{"compound": "CaRuO3", "space_group": "No. 62", "method": "r2SCAN", "remark": "may be too low, without LO-TO splitting", "max. phonon frequency [cm^-1]": 616}
{"compound": "ZnBeS2", "space_group": "No. 156", "method": "r2SCAN", "max. phonon frequency [cm^-1]": 625, "maximum ω_LO(Γ) [cm^-1]": 625, "centroid of the phonon DOS [cm^-1]": 295, "θ_D (from mean phonon frequency) [K]": 565, "largest phonon band gap [cm^-1]": 19, "phonon zero-point energy E_ZP [meV/atom]": 54.8}
{"compound": "MgZnPdO4", "space_group": "No. 74", "method": "r2SCAN", "max. phonon frequency [cm^-1]": 687, "maximum ω_LO(Γ) [cm^-1]": 687, "centroid of the phonon DOS [cm^-1]": 390, "θ_D (from mean phonon frequency) [K]": 748, "largest phonon band gap [cm^-1]": 0, "phonon zero-point energy E_ZP [meV/atom]": 72.5}
{"compound": "hexagonal close-packed Zr", "method": "r2SCAN", "max. phonon frequency [cm^-1]": 206, "centroid of the phonon DOS [cm^-1]": 131, "θ_D (from mean phonon frequency) [K]": 252, "largest phonon band gap [cm^-1]": 0, "phonon zero-point energy E_ZP [meV/atom]": 24.4, "specific heat at constant volume at 298 K [J g⁻¹ K⁻¹]": 0.264, "lab value": "Debye temperature 290 K (calorimetric, limit T to 0 K)"}